Simulation summary

hexagonal La2LiCuSi2 (No. 187) by DFT-PBEsol (remark: without LO-TO splitting) → top optical phonon 467 cm⁻¹
Ga2NAs (P-4m2) by DFT-PBEsol (remark: without LO-TO splitting) → top optical phonon 502 cm⁻¹
rhombohedral Li2LaO6I (No. 148), at a pressure of 8 GPa by DFT-PBEsol (remark: without LO-TO splitting) → top optical phonon 752 cm⁻¹
Co2Zn2Ge (P-3m1) by optPBE-vdW (remark: without LO-TO splitting) → top optical phonon 269 cm⁻¹
Mn5FeGe3 (P63/mcm) by DFT-r2SCAN (remark: has imaginary modes; without LO-TO splitting) → top optical phonon 298 cm⁻¹
monoclinic Sr(ClO3)2 (No. 4) by DFT-r2SCAN (remark: without LO-TO splitting) → top optical phonon 1015 cm⁻¹
tetragonal BeCu2Cl4 (No. 121), at a pressure of 16 GPa by GFN1-xTB (tight binding) (remark: doubtful: it relaxed to a cell whose proportions differ from the given one's by over 8%; without LO-TO splitting) → top optical phonon 656 cm⁻¹
CsCl-type LaAg (No. 221) by optB88-vdW (remark: without LO-TO splitting) → top optical phonon 100 cm⁻¹
trigonal MoCr3Al2C2 (No. 156) by SevenNet-l3i5 (machine-learned potential) (remark: without LO-TO splitting) → top optical phonon 624 cm⁻¹
cubic LiCu3TiTe4 (No. 215), (111)-plane biaxial strain: +4.5% by DFT-HSE06 (remark: without LO-TO splitting) → top optical phonon 294 cm⁻¹
orthorhombic RuB2 (No. 59) by HISS (remark: without LO-TO splitting) → top optical phonon 878 cm⁻¹
cubic LiAlC4N4 (No. 215) by DFT-HSE06 (remark: without LO-TO splitting) → top optical phonon 2365 cm⁻¹